Computed values

r2SCAN meta-GGA predicts that the (S_{P}–Zn_{Ga}) defect complex in zinc-blende gallium phosphide has a lowest obtained energy ΔE_min at 4.52 Å defect spacing and charge 0, measured from the closest-pair configuration of 0.32 eV.